r2SCAN meta-GGA predicts that tetragonal AgNi2La2 (P4/mbm, tetragonal) has a computed energy gap of 0.00 eV.

r²SCAN+U gives V(PO4)(OH) (P-1) a computed energy gap of 1.10 eV.